Simulation summary

Compound, Space group, Functional, Electronic DOS at the Fermi energy [per eV per atom]
monoclinic LaMnC2, Cc, DFT-r2SCAN, 0.34
VCo2Ir, P4/mmm, DFT-r2SCAN, 0.64
orthorhombic YAg6Sn6, Immm, DFT-r2SCAN, 0.30
rhombohedral Tl4Ce3MnSe8, R-3m, r²SCAN+rVV10, 0.89
Ga3Al2, P-1, DFT-r2SCAN, 0.36
orthorhombic MoRh5Pt2, Pbam, DFT-r2SCAN, 1.03
tetragonal CaRhIrSn2, P4/nmm, DFT-r2SCAN, 0.44
CaLa2Ag2, P4/mbm, DFT-r2SCAN, 1.32
monoclinic SrV4S7, P21/c, DFT-r2SCAN, 0.26
La2Y3Ga4, P21/c, DFT-r2SCAN, 0.68
orthorhombic La3Rh2Pd2Sn4, Immm, DFT-r2SCAN, 0.50
tetragonal MnPtAu2, P4/mmm, DFT-r2SCAN, 0.20
monoclinic La4PdPTe2, P2/m, r²SCAN+rVV10, 0.69
tetragonal Ca2RhPt3Al4, P-4m2, DFT-r2SCAN, 0.36
rhombohedral Sc4Rh2ZnGa, R-3m, DFT-r2SCAN, 0.46
tetragonal La3Ti2N6, I4/mmm, DFT-r2SCAN, 0.24
tetragonal CrNi14Al, P4/mmm, DFT-r2SCAN, 0.95
Hf2Au2Zn15, R-3m, DFT-r2SCAN, 0.23
tetragonal CeScSb, I4/mmm, r²SCAN+rVV10, 0.66
orthorhombic Au4GaSn5, Immm, DFT-r2SCAN, 0.38
monoclinic TiIrZn2, P21/m, DFT-r2SCAN, 0.37
hexagonal YIr3Ge2, P6/mmm, DFT-r2SCAN, 0.24
HfRh4In3, I4/mmm, DFT-r2SCAN, 0.37
Nb5Mo4Pt, P4/mmm, DFT-r2SCAN, 0.75